BaMg2AgZn (I4mm) | r2SCAN | elastic constant (C11): 47.9 GPa | elastic constant (C12): 28.9 GPa | elastic constant (C13): 30.8 GPa | elastic constant (C33): 53.7 GPa | elastic constant (C44): 19.5 GPa | elastic constant (C66): 11.0 GPa